DFT results

With GFN1-xTB (tight binding), we obtain for CoSi2 in No. 12 a unit cell volume (Z = 4) of 167.0 Å³.